DFT results

Pd4RhY in Cmmm, No. 65
functional: r2SCAN meta-GGA
lightness in the CIE L*a*b* color space: 82
a* value: 1
b* (CIELAB color): 1
C* (CIELAB color): 2

Ir(110)/single-layer MoTe2
functional: r2SCAN+rVV10
rigid work of separation: 1.76 J/m2
equilibrium interlayer distance deq: 2.37 angstrom
WF of the contact: 4.97 eV

BaC2NiO6 in R-3m, No. 166
functional: r2SCAN+U
computed band gap: 3.51 eV

BiP2S3Sc6 in C2/m, No. 12
functional: r2SCAN meta-GGA
zz component of the Bi electric-field-gradient tensor in its principal axis system: 10.6 ×10²¹ V/m²
(Vxx − Vyy)/Vzz at the Bi site: 0.30
absolute value of eQV_zz/h at the bismuth nucleus: 108 MHz
highest-frequency Bi NQR line: 17.9 MHz
zz component of the P electric-field-gradient tensor in its principal axis system: 0.35 ×10²¹ V/m²
(Vxx − Vyy)/Vzz at the P site: 0.39

MgLaPt2P2 in P-3m1, on the lattice of MgLaNi2P2
functional: PET-OMat-S (machine-learned potential)
lowest zone-center optical phonon frequency (negative if imaginary): 89.55 cm^-1

Pb(NH3)2Cl2 in C2/m
functional: r2SCAN+rVV10
energy above the ground-state hull: 9 meV per atom
cohesive energy per atom: 3.34 eV atom⁻¹
mass per unit volume: 3.11 g/cm3
ΔEf with SOC: -0.647 eV atom⁻¹
experimental value: Pb(NH3)2Cl2 (phase not stated): formation enthalpy = -544.8 kJ/mol

1L-HfS3/1L-PbI2
functional: r2SCAN+rVV10
interfacial binding energy (Eb): 11.7 meV/Å²
van der Waals gap: 3.55 angstrom
interface dipole: 0.00413 eV

Ba3NaS6Ta in R-3c, No. 167
functional: HSE06 hybrid DFT
computed band gap: 2.19 eV